Calculations on Ag3BrF3 (C2/m) with r2SCAN yield an energy above the hull (EAH) of 22 meV/atom, an E_coh of 2.82 eV/atom, a density of states at the Fermi level of 0.54 per eV per atom, an unrenormalised electronic heat capacity coefficient of 8.89 mJ/(mol K²) and a D_calc of 6.00 g/cm3.